Simulation summary

crystal	symmetry	method	result
Ba5As4	Cmce, #64	r²SCAN+rVV10	shear modulus 18.7 GPa; Young's modulus 48.0 GPa; Poisson's ratio 0.28; crystal density 5.28 g/cm³; incompressibility K 36.5 GPa; elastic anisotropy index Aᵁ 0.64
Zr2PdH2	I4/mmm, #139	r2SCAN	shear modulus 29.1 GPa; Young's modulus 81.7 GPa; Poisson's ratio 0.40; crystal density 7.48 g/cm³; incompressibility K 136 GPa; elastic anisotropy index Aᵁ 1.6
Sc2NiAuC	P4/mmm, #123	r2SCAN	shear modulus 65.7 GPa; Young's modulus 170 GPa; Poisson's ratio 0.30; crystal density 7.76 g/cm³; incompressibility K 138 GPa; elastic anisotropy index Aᵁ 0.52
LaCu3	R-3m	r2SCAN	shear modulus 27.7 GPa; Young's modulus 74.8 GPa; Poisson's ratio 0.35; crystal density 7.34 g/cm³; incompressibility K 81.7 GPa; elastic anisotropy index Aᵁ 1.5
Nb2PtSe4S2	C2/m, #12	r²SCAN+rVV10	shear modulus 23.9 GPa; Young's modulus 60.8 GPa; Poisson's ratio 0.27; crystal density 6.63 g/cm³; incompressibility K 35.2 GPa; elastic anisotropy index Aᵁ 3.6
FeNiRhIr	Pmm2	r2SCAN	shear modulus 117 GPa; Young's modulus 303 GPa; Poisson's ratio 0.29; crystal density 13.3 g/cm³; incompressibility K 243 GPa; elastic anisotropy index Aᵁ 1.2
AgCd32Be7Te40	I-4, #82	r²SCAN+rVV10	shear modulus 14 GPa; Young's modulus 38 GPa
C20H28Ag2N4O10S2	P-1	r²SCAN+rVV10	shear modulus 6.0 GPa; Young's modulus 16.1 GPa; Poisson's ratio 0.34; crystal density 2.02 g/cm³; incompressibility K 15.1 GPa; elastic anisotropy index Aᵁ 2.1
Ba2Mg2As3	C2/m, #12	r²SCAN+rVV10	shear modulus 31.7 GPa; Young's modulus 77.6 GPa; Poisson's ratio 0.22; crystal density 4.58 g/cm³; incompressibility K 46.5 GPa; elastic anisotropy index Aᵁ 0.12
HfPtGe	Pnma	r²SCAN+D4	shear modulus 89 GPa; Young's modulus 232 GPa
LaMg2PtSi	I4mm	r2SCAN	shear modulus 36.9 GPa; Young's modulus 95.7 GPa; Poisson's ratio 0.30; crystal density 6.33 g/cm³; incompressibility K 78.9 GPa; elastic anisotropy index Aᵁ 0.18
K2HgCl4·H2O	Pbam	r2SCAN	shear modulus 8.5 GPa; Young's modulus 22.1 GPa; Poisson's ratio 0.30; crystal density 3.41 g/cm³; incompressibility K 18.1 GPa; elastic anisotropy index Aᵁ 0.14
Mg7InSn2	I4/mmm, #139	r2SCAN	shear modulus 21.8 GPa; Young's modulus 56.3 GPa; Poisson's ratio 0.29; crystal density 3.56 g/cm³; incompressibility K 44.8 GPa; elastic anisotropy index Aᵁ 0.58
CsHf4N5	R-3m	r²SCAN+rVV10	shear modulus 101 GPa; Young's modulus 253 GPa
LaAu3Ga4	P4/mmm, #123	r2SCAN	shear modulus 23.3 GPa; Young's modulus 64.8 GPa; Poisson's ratio 0.39; crystal density 10.4 g/cm³; incompressibility K 95.8 GPa; elastic anisotropy index Aᵁ 0.60
La8AuGa2	C2/m	r2SCAN	shear modulus 13.2 GPa; Young's modulus 35.5 GPa; Poisson's ratio 0.34; crystal density 6.99 g/cm³; incompressibility K 37.0 GPa; elastic anisotropy index Aᵁ 1.6